## Ti3FeAl3Si2 (space group P-62m)
r2SCAN results
logarithmic derivative of the magnetic moment with respect to volume: 6.03
modulus of hydrostatic compression: 131 GPa

## In1 Ti1 (space group P4/mmm)
r2SCAN results
logarithmic derivative of the magnetic moment with respect to volume: 1.92
modulus of hydrostatic compression: 93.3 GPa